r2SCAN gives intermetallic Ti3Rh2Au3 in P-62m a shear modulus of 66.4 GPa, a Young's modulus of 177 GPa, a Poisson ratio of 0.33, a density of 12.1 g/cm³, a hydrostatic bulk modulus of 173 GPa and a universal anisotropy index of 0.10.
r2SCAN with spin–orbit coupling gives electrons in Pt5PbSi in P4/mmm (remark: The undoped crystal's own electrons and holes change the coefficient by 10 μV/K or more up to 10²¹ per cm³ at 300 K, up to 10²¹ at 600 K and up to 10²¹ at 900 K, and the second set's often at heavier doping and lower temperature too. Those values hang on the overlap, and on giving electrons and holes the same relaxation time. HSE06 gives these bands no gap) a highest power factor over relaxation time (300 K) of 0.27 ×10¹⁰ W/(m K² s), a highest power factor over relaxation time (600 K) of 1.7 ×10¹⁰ W/(m K² s) and a highest power factor over relaxation time (900 K) of 5.3 ×10¹⁰ W/(m K² s).
r2SCAN predicts that vacancy-assisted diffusion of substitutional zinc on tantalum sites in bcc tantalum metal has a migration barrier (in all three dimensions) of 0.95 eV, a top of the highest hop in which the guest moves of 0.87 eV, an activation energy of diffusion of 3.64 eV, a vacancy formation energy of 3.05 eV and a solute-vacancy binding energy (positive if they attract) of 0.35 eV.
PBEsol predicts that Na2CaSnSTe3 in Cm has a computed smallest direct gap of 1.119 eV.
r2SCAN+D3(BJ)-ATM gives RbSr2O6At in R-3 a mean electron effective mass of 0.73 m_e.
r2SCAN gives Ca2ZrIr3 in P63/mmc a colour CIELAB (L*) of 79, a colour CIELAB (a*) of 0.00, a colour CIELAB (b*) of 7 and a colour CIELAB (C*) of 7.
r2SCAN predicts that YPS in Pnma has an interband ε2 (3 eV) of 8.3 and an interband ε2 (5 eV) of 13.
r2SCAN+rVV10 predicts that ZnS2O6F2 in P-3 (at 300 K) has a cubic forces at classical thermal displacements percent of harmonic of 13.
r2SCAN+rVV10 gives W4SiTe8 in F-43m a net magnetic moment of 0.00 μB/atom.
r2SCAN with spin–orbit coupling predicts that hexagonal gallium monosulfide has a valence spin splitting of 0.00 meV, a valence spin splitting coefficient α of 0.00 eV Å, a conduction spin splitting of 0.00 meV and a conduction spin splitting coefficient α of 0.00 eV Å.
r2SCAN+rVV10 gives W2N3 in P63/mmc a colour CIELAB (L*) of 65, a colour CIELAB (a*) of 3, a colour CIELAB (b*) of -7 and a colour CIELAB (C*) of 8.
BEEF-vdW predicts that gallium orthoniobate in F-43m has a lowest optical phonon at the zone centre (negative if imaginary) of -31.13 cm⁻¹.
DD-RSH-CAM predicts that a tellurium-site vacancy (V_Te) in chalcopyrite silver gallium ditelluride has an emission width at 300 K (hole capture at charge -1) of 0.23 eV.
r2SCAN gives alpha-Ga2O3 in R-3c a nearest neighbours (Ga–O) of 1.93 Å.
r2SCAN predicts that Th2N2Te in I4/mmm has a computed least direct gap with spin-orbit coupling of 1.76 eV.
r2SCAN with spin–orbit coupling predicts that hole carriers in Pb2TiO4 (lead titanium oxide) in Pnma has a highest power factor over relaxation time (300 K) of 10 ×10¹⁰ W/(m K² s), a highest power factor over relaxation time (600 K) of 21 ×10¹⁰ W/(m K² s) and a highest power factor over relaxation time (900 K) of 31 ×10¹⁰ W/(m K² s).
r2SCAN+D3(BJ) predicts that lithium iodide in P-3m1 has a computed band gap of 4.82 eV. When LiI (Fm-3m) is measured, the band gap is 6.0 eV.
r2SCAN with spin–orbit coupling predicts that C10H7Br2NO3S in P-1 has a r2SCAN gap with the coupling of 2.82 eV.
r2SCAN+rVV10 gives the Co2Si(100)/OsAs2(010) interface a shortest distance across of 2.15 Å and an interface dipole of -0.680 eV.
r2SCAN+rVV10 gives CsAcGeS4 in P2_1/m a distance to the next valence band of 0.19 eV.
PBEsol gives ScSn2NbO6 in Amm2 (remark: without LO-TO splitting) a highest zone-center phonon frequency of 730 cm-1.
r2SCAN+rVV10 gives non-crystalline Si0.39Te0.11Se0.5 (remark: a learned potential made the glass; this method failed its lab check; its conductivities tend to be low) a Allen-Feldman thermal conductivity at 300 K of 0.157 W/(m K) and a thermal diffusivity at 300 K of 0.133 mm²/s.
r2SCAN+U shifted to the HSE06 gap gives Zn2Mn(AsO4)2 in P-1 a refractive index at 589 nm (at 21° from c) of 1.81, a refractive index at 589 nm (at 20° from b) of 1.85 and a refractive index at 589 nm (at 50° from a) of 1.86.
HSE06 predicts that LiSr4CeCd4P7 in R3m (temperature: 300) has a lattice thermal conductivity in its best direction at 300 K by the Boltzmann equation in HSE06 of 3.48 W/(m K), a mean lattice thermal conductivity with one isotope of each element at 300 K by the Boltzmann equation in HSE06 of 2.99 W/(m K), a share of the heat-carrying phonons' scattering that is by four-phonon collisions at 300 K by the Boltzmann equation in HSE06 of 7.7 %, a free path beyond which half of the heat is carried at 300 K by the Boltzmann equation in HSE06 of 26.5 nm, a lattice thermal conductivity along a at 300 K by the Boltzmann equation in HSE06 of 3.48 W/(m K) and a lattice thermal conductivity along b at 300 K by the Boltzmann equation in HSE06 of 3.48 W/(m K).
PBEsol predicts that GdRh3C in Pm-3m has a current weighted mean free path at 300 K of 43 nm and a size of the currents spin polarisation of 0.0 %.
r2SCAN gives La2Rh2AsPO2 in P4mm a states at the Fermi level of 0.36 per eV per atom.
r2SCAN predicts that calcium tantalum oxynitride in Pmc2_1 has an electron Frohlich coupling of 1.82, an electron polaron binding of 145 meV, an electron polaron mass of 1.1 m_e and a mean longitudinal polar phonon of 78 meV.
diffusion Monte Carlo on cohesion (with LDA's fixed nodes) gives LiCa2C3H in P4/mbm a cohesive energy by diffusion Monte Carlo of 4.66 eV per atom.
a learned potential, harmonic, on a structure that the potential relaxed and DFT didn't gives Ni7SbAs2 in P6_3cm (element: Sb) a lowest optical phonon at Γ (negative if imaginary) by a learned potential of 34 cm⁻¹, a highest phonon at Γ without the LO shift by a learned potential of 313 cm⁻¹, a lowest phonon among the waves that double the cell (negative if imaginary) by a learned potential of 24 cm⁻¹, a most imaginary phonon (negative, or 0 if there is none) by a learned potential of 0 cm⁻¹, a top of the phonon spectrum by a learned potential of 314 cm⁻¹ and a mean phonon frequency by a learned potential of 170 cm⁻¹.
r2SCANh predicts that TiTaO3N in P2_12_12_1 has a formation energy of -2.72 eV/atom.
r2SCAN+rVV10 predicts that NaCl-type thorium monoarsenide has a unscreened plasma energy of free electrons of 5.39 eV, a lowest plasmon of 12.41 eV, a sunlight absorbed by an opaque piece of 52 %, a daylight through a 10 nm film of 66 % and a mean interband ε2 from 800 to 2500 nm of 6.0.
r2SCAN+rVV10 gives non-crystalline SiCaOxNy (Si:Ca = 94:6, O:N = 20:80) (remark: a learned potential made the glass; this method failed its lab check; its conductivities tend to be low) a Allen-Feldman thermal conductivity (600 K) of 1.64 W/(m K).